- Ag2In3 (#12): SevenNet-0 (machine-learned potential) unit cell volume (10 atoms) 228.3 Å³
- Ba4AlGaTe8 (#6): GAM unit cell volume 565.0 Å³, number of formula units Z 1
- hcp hafnium (#194): HSEsol unit cell volume 44.21 Å³, number of atoms in the cell 2, volume per atom 22.10 Å³
- Ba2Rh3PdSb4 (#115): r2SCAN unit cell volume (Z = 1) 235.0 Å³, volume per atom 23.50 Å³
- TiNbGe2Si2 (#5): PBEsol unit cell volume (12 atoms) 178.3 Å³
- L12 Pd3Au (#221): PBEsol unit cell volume (Z = 1) 60.41 Å³
- BaIn2Te4 (Cccm): HSEsol unit cell volume (28 atoms) 1032 Å³, volume per atom 36.86 Å³
- potassium bromate (#160): r2SCAN+rVV10 unit cell volume (hexagonal axes) 243.0 Å³, number of atoms in the cell 15, volume per atom 16.20 Å³
- antifluorite Li2Se (Fm-3m): r2SCAN unit cell volume (Z = 4) 217.3 Å³
- ScKS2 (#166): HSE06 unit cell volume (hexagonal axes) 276.6 Å³, number of formula units Z 3
- In4Al2NSb2As3 (#6): r2SCAN unit cell volume 313.2 Å³, number of atoms in the cell 12
- YCr4Mn4Fe4 (I4/mmm): PBE unit cell volume 322.4 Å³, number of formula units Z 2
- K4ZnBiSb (#160): LDA unit cell volume (hexagonal axes) 833.0 Å³, number of formula units Z 3
- NbAu (#129): optB88-vdW unit cell volume (4 atoms) 71.63 Å³
- TiNb2MoN4 (#156): r2SCAN unit cell volume (8 atoms) 82.93 Å³
- Ba2MoO4 (I4/mmm): r2SCAN+rVV10 unit cell volume 217.1 Å³, number of formula units Z 2, volume per atom 15.51 Å³
- FeNi5 (#123): r2SCAN unit cell volume 64.43 Å³, number of formula units Z 1, volume per atom 10.74 Å³
- Ru2InSb5 (#4): r2SCAN+rVV10 unit cell volume 1958 Å³, number of atoms in the cell 80
- Ca3AlSb3 (#62): r2SCAN unit cell volume 832.2 Å³, number of formula units Z 4
- ScAl3O6 (#146): PBEsol unit cell volume (hexagonal axes, Z = 3) 277.3 Å³
- L12 Pt3Mn (#221): PBE unit cell volume (Z = 1) 60.53 Å³, volume per atom 15.13 Å³
- LuFe6Sn6 (#191): r2SCAN unit cell volume 225.2 Å³, number of formula units Z 1
- CuSc2Te2F4 (Pmma): r2SCAN unit cell volume (Z = 4) 673.6 Å³, volume per atom 18.71 Å³
- Li2FeAlO4 (C2221): r2SCAN+U unit cell volume (Z = 4) 352.0 Å³, volume per atom 11.00 Å³